{"compound": "Y4InSnC2", "space_group": "P-6m2, no. 187", "system": "(11-20) slab, 8.9 Å thick", "method": "vdW-DF2", "remark": "doubtful: it includes the strain energy of another functional's geometry", "surface formation energy [J/m²]": 1.18}
{"compound": "Mg2Ag3Ga2", "space_group": "Immm, no. 71", "method": "r2SCAN meta-GGA", "Drude plasma frequency [eV]": 6.67, "rms Fermi velocity ⟨v_F²⟩^(1/2) [×10⁵ m/s]": 10.4, "bulk resistivity × electron mean free path [×10⁻¹⁶ Ω m²]": 12.3, "minimum plasma frequency [eV]": 6.41, "Drude plasma energy (maximum over directions) [eV]": 6.87, "figure of merit ρλ along the optimal transport axis [×10⁻¹⁶ Ω m²]": 11.6}